Simulation summary

| formula | space group | system | method | average volume per atom [Å^3/atom] |
|---|---|---|---|---|
| Ag3Zn | I4/mmm | - | DFT-HSE06 | 16.9 |
| orthorhombic Pd<sub>3</sub>S | Cmcm | - | DFT-r2SCAN | 15.8 |
| Zr<sub>0.25</sub>Hf<sub>0.75</sub>O<sub>2</sub> | P2<sub>1</sub>/c | randomly mixed alloy | DFT-r2SCAN | 11.6 |
| hexagonal AgCu<sub>7</sub> | P-6m2 | - | DFT-PBEsol | 12.1 |